Calculated properties

Formula, Symmetry, Theory, Result, experiment
tetragonal CsBrF, "I4/mmm, No. 139", r²SCAN, volumetric mass density 4.16 g/cc; formation energy with respect to competing phases -18 meV per atom; atomization energy per atom 2.93 eV atom⁻¹, -
orthorhombic GdIrB₄ (gadolinium iridium boride), "Cmmm, No. 65", r²SCAN, volumetric mass density 10.45 g/cc; formation energy with respect to competing phases 15 meV per atom; atomization energy per atom 6.61 eV atom⁻¹; electronic DOS g(E_F) 0.19 per eV per atom, -
trigonal AlLaTeO₆, "P-31c, No. 163", r2SCAN+rVV10, volumetric mass density 5.59 g/cc; formation energy with respect to competing phases -18 meV per atom; atomization energy per atom 5.71 eV atom⁻¹, -
CoFe2TcO6, Pna21, r2SCAN+U, volumetric mass density 5.54 g/cc; formation energy with respect to competing phases 39 meV per atom, -
Cs5Nb2S4Br9, Immm, GGA-PBE, volumetric mass density 3.80 g/cc; formation energy with respect to competing phases -14 meV per atom; atomization energy per atom 3.47 eV atom⁻¹, -
ScMnNi, Imma, r²SCAN, volumetric mass density 5.85 g/cc; formation energy with respect to competing phases -19 meV per atom; atomization energy per atom 4.32 eV atom⁻¹; electronic DOS g(E_F) 0.57 per eV per atom, -
rhombohedral silver bismuth diselenide, -, r²SCAN, volumetric mass density 7.93 g/cc; atomization energy per atom 2.87 eV atom⁻¹, "AgBiSe2 (P-3m1): density 7.95 g/cm³ (300 K, X-ray density)"
monoclinic PdSeCl, "C2/m, No. 12", r2SCAN+rVV10, volumetric mass density 5.49 g/cc; formation energy with respect to competing phases 26 meV per atom; atomization energy per atom 3.35 eV atom⁻¹, -
orthorhombic CaNbO₄H, "Pca2₁, No. 29", r²SCAN, volumetric mass density 4.14 g/cc; formation energy with respect to competing phases -2 meV per atom; atomization energy per atom 5.91 eV atom⁻¹, -
Rb3RhH4, I4/mmm, r²SCAN, volumetric mass density 4.00 g/cc; atomization energy per atom 2.42 eV atom⁻¹, -
monoclinic Sc₃CNCl₂, "P2/m, No. 10", r2SCAN+rVV10, volumetric mass density 3.46 g/cc; formation energy with respect to competing phases 43 meV per atom; atomization energy per atom 5.91 eV atom⁻¹, -
Fe3Br2Cl6, P1, r²SCAN, volumetric mass density 3.20 g/cc; atomization energy per atom 3.20 eV atom⁻¹, -
K2SiH2F4, Imm2, r2SCAN+rVV10, volumetric mass density 2.50 g/cc; formation energy with respect to competing phases 4 meV per atom; atomization energy per atom 4.05 eV atom⁻¹, -
tetragonal CrN (chromium mononitride), "I4/mcm, No. 140", r²SCAN, volumetric mass density 4.71 g/cc; formation energy with respect to competing phases 288 meV per atom; atomization energy per atom 4.71 eV atom⁻¹, "CrN (NaCl type, Fm-3m): density 6.1 g/cm³ (X-ray density, X-ray powder diffraction), cohesive energy 5.14 eV per atom"
cubic Cr₅O₈ (chromium oxide), "F-43m, No. 216", r²SCAN, volumetric mass density 4.64 g/cc; formation energy with respect to competing phases 153 meV per atom; atomization energy per atom 5.31 eV atom⁻¹, -
KU2O6, P4/nmm, r²SCAN, volumetric mass density 6.71 g/cc; formation energy with respect to competing phases 29 meV per atom; atomization energy per atom 6.43 eV atom⁻¹, -
Ba2SbCl, R-3m, r2SCAN+rVV10, volumetric mass density 4.60 g/cc; formation energy with respect to competing phases 76 meV per atom; atomization energy per atom 4.07 eV atom⁻¹, -
tetragonal Zr₂O₂SeS, "P4mm, No. 99", r²SCAN, volumetric mass density 6.25 g/cc; formation energy with respect to competing phases 53 meV per atom; atomization energy per atom 6.42 eV atom⁻¹, -
orthorhombic LiNiTiO₄ (lithium nickel titanium oxide), "Imma, No. 74", r2SCAN+U, volumetric mass density 4.17 g/cc, -
orthorhombic Ce₂ReN₃ (cerium rhenium nitride), "Immm, No. 71", r2SCAN+rVV10, volumetric mass density 10.10 g/cc; formation energy with respect to competing phases -43 meV per atom; atomization energy per atom 6.56 eV atom⁻¹; electronic DOS g(E_F) 0.55 per eV per atom, -
Cs3TaS4, I-43m, r²SCAN, volumetric mass density 3.89 g/cc; formation energy with respect to competing phases 65 meV per atom; atomization energy per atom 4.21 eV atom⁻¹, -
monoclinic Li₂TcCl₆ (lithium technetium chloride), "C2/m, No. 12", r²SCAN, volumetric mass density 2.65 g/cc; formation energy with respect to competing phases -43 meV per atom; atomization energy per atom 3.42 eV atom⁻¹, -
tetragonal ZnMgGe₂As₄, "I-4, No. 82", r2SCAN+rVV10, volumetric mass density 4.75 g/cc; formation energy with respect to competing phases 19 meV per atom; atomization energy per atom 3.25 eV atom⁻¹, -
cubic Tl₂PtCl₆ (thallium chloroplatinate), "Fm-3m, No. 225", r2SCAN+rVV10, volumetric mass density 5.95 g/cc; formation energy with respect to competing phases -126 meV per atom; atomization energy per atom 3.12 eV atom⁻¹, density 5.76 g/cm³ (290 K)
orthorhombic BaCo₂O₄ (barium cobalt oxide), "Ama2, No. 40", r2SCAN+U, volumetric mass density 4.85 g/cc, -
hexagonal Cs₃Ru₂Cl₉ (cesium ruthenium chloride), "P6₃/mmc, No. 194", r2SCAN+rVV10, volumetric mass density 3.95 g/cc; formation energy with respect to competing phases -11 meV per atom; atomization energy per atom 3.54 eV atom⁻¹, -
Ti3O4, I41/a, r2SCAN+U, volumetric mass density 4.16 g/cc; formation energy with respect to competing phases 75 meV per atom, -
trigonal CaPtAl₄Si₂ (calcium platinum aluminum silicide), "P-3m1, No. 164", GGA-PBEsol, volumetric mass density 4.25 g/cc; electronic DOS g(E_F) 0.24 per eV per atom, -
orthorhombic K₃BP₂, "Immm, No. 71", r²SCAN, volumetric mass density 1.78 g/cc; formation energy with respect to competing phases 15 meV per atom; atomization energy per atom 3.13 eV atom⁻¹, "K3BP2 (monoclinic): density 1.802 g/cm³ (single crystal, X-ray density)"
monoclinic Cs₄Ni₂Ti₂O₉ (cesium nickel titanium oxide), "C2, No. 5", r2SCAN+U, volumetric mass density 5.02 g/cc; formation energy with respect to competing phases 162 meV per atom, -
TiAuGa, P63/mmc, r²SCAN, volumetric mass density 10.60 g/cc; formation energy with respect to competing phases 3 meV per atom; atomization energy per atom 4.13 eV atom⁻¹; electronic DOS g(E_F) 0.55 per eV per atom, -
I-copper tungsten selenide, -, r2SCAN+rVV10, volumetric mass density 6.33 g/cc; atomization energy per atom 4.29 eV atom⁻¹, -